## orthorhombic YMg6Hf (Cmmm, No. 65)
r2SCAN results
width of the energy range where the principal components of Re ε differ in sign: 0.00 eV
mean interband ε″ (800–2500 nm): 33

## rhombohedral ZnMnS2 (R3m, No. 160)
r2SCAN results
net magnetic moment μ: 0.00 μB/atom

## monoclinic La8PdGe2 (C2/m, No. 12)
r2SCAN results
mean Bader basin volume V_Bader of La: 29.8 Å³
mean Bader basin volume V_Bader of Pd: 33.7 Å³
mean Bader basin volume V_Bader of Ge: 34.0 Å³

## tetragonal TiNbSn4 (I4/mcm, No. 140)
r2SCAN results
shear modulus G: 43.4 GPa
Young's modulus of elasticity: 113 GPa
transverse contraction ratio: 0.30
mass density: 7.53 g/cm³
B: 93.4 GPa
elastic anisotropy index Aᵁ: 0.17